First-principles data

## rhombohedral La2Au17 (space group No. 166)
DFT (r2SCAN) results
density: 15.97 g/cm³
energy above competing phases: 26 meV/atom
cohesive energy: 3.81 eV/atom
states at Fermi level: 0.40 per eV per atom

## orthorhombic LaGe3 (space group No. 63)
DFT (r2SCAN) results
density: 6.37 g/cm³
energy above competing phases: 79 meV/atom
cohesive energy: 4.39 eV/atom
states at Fermi level: 0.33 per eV per atom

## a-SiScOxNy (Si:Sc = 92:8, O:N = 64:36)
a learned potential results
density: 2.661 g/cm³
number density: 77.786 atoms/nm³
mean coordination of the cations: 4.092

## amorphous Hf77Ti12Si11 oxide
r²SCAN+rVV10 results
remark: a learned potential made the glass
density: 8.017 g/cm³
Young's modulus: 136.799 GPa
mean coordination of the cations: 6.045
mean bond length: 2.053 Å
formation energy: -3.584 eV/atom

## amorphous Si61P25Al14 oxide
r²SCAN+rVV10 results
remark: a learned potential made the glass; the cells have voids
density: 2.29 g/cm³

## monoclinic Na2LiLu3S6 (space group No. 12)
DFT (r2SCAN) results
density: 5.089 g/cm³
mean distance to the nearest neighbour: 2.713 Å
lattice constant a: 6.700 Å
lattice constant b: 11.60 Å
lattice constant c: 6.839 Å
β of the conventional cell: 109.0 °

## a-La0.5Ta0.5O2
r²SCAN+rVV10 results
remark: a learned potential made the glass
density: 7.261 g/cm³
Young's modulus: 88.054 GPa
mean coordination of the cations: 6.583
mean bond length: 2.272 Å
formation energy: -3.453 eV/atom

## Zn3Cr2O8 (space group Cmce)
r²SCAN+U results
density: 5.02 g/cm³
energy above competing phases: 108 meV/atom
states at Fermi level: 0.08 per eV per atom

## ScFe4P2 (space group P42/mnm)
DFT (r2SCAN) results
density: 6.00 g/cm³

## Cs2PtC2 (space group P-3m1)
DFT (r2SCAN) results
density: 5.40 g/cm³
energy above competing phases: -45 meV/atom

## monoclinic YBiHf2O7 (space group No. 9)
DFT (r2SCAN) results
density: 8.28 g/cm³
cohesive energy: 6.79 eV/atom

## orthorhombic NiRu3P2 (space group No. 26)
DFT (r2SCAN) results
remark: elastically unstable
density: 9.31 g/cm³